Computed values

We ran r2SCAN meta-GGA on hexagonal IrNi5 (P-62m, #189) and found that its local magnetic moment on Ir is 0.83 μ_B. We ran r²SCAN+rVV10 on tetragonal SnMg2AgSe4 (I-42m, #121) and found that its local magnetic moment on Sn is 0.12 μ_B and its local magnetic moment on Se is 0.10 μ_B. We ran r2SCAN meta-GGA on orthorhombic Pt4IrFe3 (Pmma, #51) and found that its local magnetic moment on Ir is 0.39 μ_B. We ran r2SCAN meta-GGA on orthorhombic MoAm2N4 (Fddd, #70) and found that its local magnetic moment on Am is 5.43 μ_B, its local magnetic moment on Mo is 0.09 μ_B and its local magnetic moment on N is -0.11 μ_B. We ran r2SCAN meta-GGA on monoclinic CuNi2Fe2 (C2/m, #12) and found that its local magnetic moment on Fe is 2.98 μ_B, its local magnetic moment on Ni is 0.74 μ_B and its local magnetic moment on Cu is 0.07 μ_B. When tetragonal PtPd2Ni (P4mm, #99) is calculated with r2SCAN meta-GGA, the local magnetic moment on Ni is 1.11 μ_B and the local magnetic moment on Pt is 0.39 μ_B. When orthorhombic VCu2Cs2Te4 (C222, #21) is calculated with r²SCAN+rVV10, the local magnetic moment on V is 1.43 μ_B and the local magnetic moment on Te is -0.06 μ_B. When trigonal Pt2CeSrAs2 (P-3m1, #164) is calculated with r2SCAN meta-GGA, the local magnetic moment on Ce is 0.86 μ_B. When tetragonal Sn2ScLa2 (P4/mbm, #127) is calculated with r2SCAN meta-GGA, the local magnetic moment on La is 0.05 μ_B and the local magnetic moment on Sc is 0.20 μ_B. When EuGdRuH6 (F-43m) is calculated with r2SCAN meta-GGA, the local magnetic moment on Eu is 6.71 μ_B, the local magnetic moment on Gd is 7.11 μ_B and the local magnetic moment on Ru is 0.07 μ_B. We ran r²SCAN+U on monoclinic UCs3Br6 (P2_1/c, #14) and found that its local magnetic moment on U is 2.79 μ_B. We ran r²SCAN+U+rVV10 on TlMgVCl6 (C2/c) and found that its local magnetic moment on V is 1.75 μ_B.